DFT-r2SCAN run on orthorhombic Au2Rh2Ca7 in Imm2 finished: g(E_F) = 0.40 per eV per atom
DFT-r2SCAN run on orthorhombic Al6Ru5Co in Immm finished: g(E_F) = 0.79 per eV per atom
DFT-r2SCAN run on SrRuPdGe2 in I-4m2 finished: g(E_F) = 0.29 per eV per atom
DFT-r2SCAN run on CaMoB3 in P21/m finished: g(E_F) = 0.24 per eV per atom
r²SCAN+rVV10 run on In2Sn5Bi2 in C2/m finished: g(E_F) = 0.46 per eV per atom
DFT-r2SCAN run on tetragonal Zn4CuFe4 in I4/mmm finished: g(E_F) = 0.43 per eV per atom
DFT-r2SCAN run on orthorhombic Ga3MnHf4 in Pmm2 finished: g(E_F) = 0.59 per eV per atom
DFT-r2SCAN run on Sc3Mg5 in Im-3m finished: g(E_F) = 0.67 per eV per atom
DFT-r2SCAN run on tetragonal Rh2RuYB in P4/mmm finished: g(E_F) = 0.53 per eV per atom
DFT-r2SCAN run on Pd6AuIn in P-6m2 finished: g(E_F) = 1.08 per eV per atom
DFT-r2SCAN run on rhombohedral Zr2S3 in R-3 finished: g(E_F) = 0.40 per eV per atom
DFT-r2SCAN run on triclinic ZnZr6N in P-1 finished: g(E_F) = 0.78 per eV per atom